{"formula": "BaTi5Al3", "sg": "P4/nmm", "xc": "r²SCAN", "energy of formation [eV/atom]": -0.2}
{"formula": "BaAl2O(BO3)2", "sg": "R32", "xc": "r²SCAN+rVV10", "energy of formation [eV/atom]": -3.1}
{"formula": "NbOIBr", "sg": "C2", "xc": "r²SCAN+rVV10", "energy of formation [eV/atom]": -1.6}
{"formula": "orthorhombic AuLuOS", "sg": "Cmme, orthorhombic", "xc": "BLYP", "remark": "doubtful: it includes the strain energy of another functional's geometry", "energy of formation [eV/atom]": -1.8}
{"formula": "apatite-type Os₃Ba₅O₁₅Cl", "xc": "r²SCAN", "energy of formation [eV/atom]": -2.2}
{"formula": "tetragonal ZnMg₅Se", "sg": "P4/mmm, tetragonal", "xc": "r²SCAN", "energy of formation [eV/atom]": -0.2}
{"formula": "orthorhombic PtPdY₂", "sg": "Pmc2₁, orthorhombic", "xc": "r²SCAN", "energy of formation [eV/atom]": -1.1}
{"formula": "rhombohedral InMg₁₆La₂", "sg": "R3m, rhombohedral", "xc": "r²SCAN", "energy of formation [eV/atom]": -0.1}